Computed values

NaYSe2 (R-3m) was studied in PET-OMAD-S (machine-learned potential), where its V/N equals 25.0 Å^3/atom. SiAsH (P3m1) was studied in DFT-r2SCAN, where its V/N equals 20.6 Å^3/atom. Within DFT-r2SCAN, BaHBO2 (P21/c) is found to have a magnetic moment of 0.00 μB per atom. Within DFT-r2SCAN, WRh3 (P63/mmc) is found to have a r2SCAN resistivity of a square wire of width 8 nm at 300 K of 25.1 μΩ·cm.